Calculated properties

compound	space group	theory	result
AcZrN2	R-3m, rhombohedral	r2SCAN	unit cell volume (hexagonal axes) 186.4 Å³; number of atoms in the cell 12; volume per atom 15.53 Å³
CoRhAsBi	P3m1, trigonal	PBEsol	volume of the conventional unit cell 68.96 Å³; number of atoms in the cell 4; volume per atom 17.24 Å³
NiPt5GaAl	P4/mmm, tetragonal	r2SCAN	volume of the unit cell 114.0 Å³; number of formula units Z 1
Fr2HBr	R-3m	r2SCAN+rVV10	unit cell volume (hexagonal axes) 492.7 Å³; number of formula units Z 3